Task: estimate the r²SCAN+U result for CuMg<sub>6</sub>CoO<sub>8</sub> (No. 123).
Answer: μ<sub>0M</sub> 0.078 T and spin polarization ratio at the Fermi level -99 %